Simulation summary

Task: estimate the r2SCAN result for Cs(H3PO4)(H2PO4) (P21/c, No. 14).
Answer: elastic constant (C46) 0.6 GPa

Task: estimate the r2SCAN result for W2Cr (Cmcm, No. 63).
Answer: elastic constant (C11) 526 GPa, elastic constant (C12) 187 GPa, elastic constant (C13) 190 GPa, elastic constant (C22) 489 GPa, elastic constant (C23) 223 GPa and elastic constant (C33) 497 GPa

Q: What does r2SCAN give for Ca2TiGeO6 (P4/mmm, No. 123)?
A: The elastic constant (C11) is 373 GPa, the elastic constant (C12) is 120 GPa, the elastic constant (C13) is 116 GPa, the elastic constant (C33) is 358 GPa, the elastic constant (C44) is 125 GPa and the elastic constant (C66) is 123 GPa.

Task: estimate the r2SCAN result for Ba2AgZn3Ge4 (P-4m2).
Answer: elastic constant (C11) 98.4 GPa, elastic constant (C12) 38.9 GPa, elastic constant (C13) 43.7 GPa, elastic constant (C33) 98.5 GPa, elastic constant (C44) 47.4 GPa and elastic constant (C66) 34.9 GPa

Task: estimate the r2SCAN result for Hf4AlC2S (P-6m2, No. 187).
Answer: elastic constant (C11) 325 GPa, elastic constant (C12) 69.9 GPa, elastic constant (C13) 86.2 GPa, elastic constant (C33) 300 GPa and elastic constant (C44) 130 GPa

Q: What does r²SCAN+rVV10 give for BaAgInTe3 (P21/m, No. 11)?
A: The elastic constant (C46) is -0.5 GPa.

Task: estimate the r2SCAN result for FePt2Au (R-3m, No. 166).
Answer: elastic constant (C11) 312 GPa, elastic constant (C12) 155 GPa, elastic constant (C13) 150 GPa, elastic constant (C33) 258 GPa, elastic constant (C44) 30.9 GPa and elastic constant (C14) 10.3 GPa

Q: What does r2SCAN give for V5Se8 (C2/m)?
A: The elastic constant (C11) is 95.2 GPa, the elastic constant (C12) is 33.7 GPa, the elastic constant (C13) is 35.5 GPa, the elastic constant (C22) is 136 GPa, the elastic constant (C23) is 37.3 GPa and the elastic constant (C33) is 137 GPa.

Task: estimate the r²SCAN+rVV10 result for C10H13NO6 (P1, No. 1).
Answer: elastic constant (C45) -1.1 GPa, elastic constant (C46) 1.0 GPa and elastic constant (C56) 0.1 GPa

Q: What does r2SCAN give for Ba2Hf3O8 (C2/m, No. 12)?
A: The elastic constant (C11) is 146 GPa, the elastic constant (C12) is 59.8 GPa, the elastic constant (C13) is 81.8 GPa, the elastic constant (C22) is 212 GPa, the elastic constant (C23) is 99.3 GPa and the elastic constant (C33) is 193 GPa.

Task: estimate the r2SCAN result for Sr5Ru2N7 (P-1, No. 2).
Answer: elastic constant (C11) 136 GPa, elastic constant (C12) 53.3 GPa, elastic constant (C13) 50.5 GPa, elastic constant (C22) 132 GPa, elastic constant (C23) 48.5 GPa and elastic constant (C33) 129 GPa

Task: estimate the r2SCAN result for Ca2SnIrO6 (P21/c).
Answer: elastic constant (C11) 246 GPa, elastic constant (C12) 155 GPa, elastic constant (C13) 110 GPa, elastic constant (C22) 296 GPa, elastic constant (C23) 119 GPa and elastic constant (C33) 293 GPa

Q: What does r2SCAN give for Gd2(C2O4)(HPO3)2·4H2O (P-1, No. 2)?
A: The elastic constant (C11) is 113 GPa, the elastic constant (C12) is 26.2 GPa, the elastic constant (C13) is 26.6 GPa, the elastic constant (C22) is 118 GPa, the elastic constant (C23) is 30.1 GPa and the elastic constant (C33) is 67.3 GPa.

Task: estimate the r2SCAN result for NbFeNiRh (Pmmm, No. 47).
Answer: elastic constant (C11) 300 GPa, elastic constant (C12) 179 GPa, elastic constant (C13) 161 GPa, elastic constant (C22) 289 GPa, elastic constant (C23) 152 GPa and elastic constant (C33) 369 GPa

Task: estimate the r2SCAN result for Ti8FeCu3 (P4/mmm, No. 123).
Answer: elastic constant (C11) 241 GPa, elastic constant (C12) 73.9 GPa, elastic constant (C13) 112 GPa, elastic constant (C33) 180 GPa, elastic constant (C44) 84.0 GPa and elastic constant (C66) 49.0 GPa

Q: What does r²SCAN+U give for ZnCrSF5 (P1, No. 1)?
A: The elastic constant (C44) is 30.6 GPa, the elastic constant (C55) is 12.3 GPa, the elastic constant (C66) is 12.0 GPa, the elastic constant (C14) is 6.3 GPa, the elastic constant (C15) is 4.2 GPa and the elastic constant (C16) is 3.4 GPa.